MoAu$_3$Te$_4$ (space group P$\bar{4}$3m), lattice parameters set to MoCu$_3$Te$_4$ values by PBEsol+DMFT => electronic specific heat coefficient C$_{el}$/T 32.048 mJ/(mol K²)